{"formula": "BaSrMg3O5", "sg": "Imm2", "xc": "DFT-HSE06", "remark": "doubtful: it includes the strain energy of another functional's geometry", "energy of mixing from Sr2Mg3O5 and Ba2Mg3O5 in the Immm structure [meV/atom]": 10.93}